{"compound": "VPd6Cu2", "space_group": "C2/m", "method": "r2SCAN", "field gradient Vzz (V) [×10²¹ V/m²]": 1.42, "field gradient's asymmetry (V)": 0.71, "quadrupole coupling size (V) [MHz]": 1.79, "highest NQR line (V) [MHz]": 0.362, "field gradient Vzz (Cu) [×10²¹ V/m²]": -1.69, "field gradient's asymmetry (Cu)": 0.17}